Computed values

| formula | method | remark | result |
|---|---|---|---|
| largely disordered BeTi on amorphous Al2O3 with 2 O/nm² between them | r2SCAN | a learned potential made the glass; this method failed its lab check | effective work function (EWF) 3.687 eV |
| crystalline AlMo on amorphous ZrO2 | r2SCAN | a learned potential made the glass; this method failed its lab check | effective work function (EWF) 3.748 eV |
| TaZr on amorphous SiO2 | r2SCAN | a learned potential made the glass | effective work function (EWF) 3.662 eV; vacuum WF of the gate electrode with the dielectric removed 3.393 eV; work of separation with slabs frozen at the interface geometry 2.770 J m-2 |
| crystalline NbTaN2 on top of Al2O3, with 7 O/nm² at the interface | r2SCAN | a learned potential made the glass; this method failed its lab check | effective work function (EWF) 5.893 eV |
| AlAu on amorphous ZrO2 | r2SCAN | a learned potential made the glass; this method failed a lab check: effective work function on HfO₂ | effective work function (EWF) 3.89 eV |
| crystalline W3Al on amorphous HfO2 | r2SCAN | a learned potential made the glass; this method failed its lab check | effective work function (EWF) 3.899 eV |
| crystalline NbRu on top of Al2O3, with 4.5 O/nm² at the interface | r2SCAN | a learned potential made the glass; this method failed its lab check | effective work function (EWF) 4.634 eV |
| TcZr on top of HfO2 | r2SCAN | a learned potential made the glass; this method failed a lab check: effective work function on HfO₂ | effective work function (EWF) 3.606 eV |
| Al3La on top of Al2O3 | r2SCAN | a learned potential made the glass; this method failed a lab check: effective work function on HfO₂ | effective work function (EWF) 3.416 eV |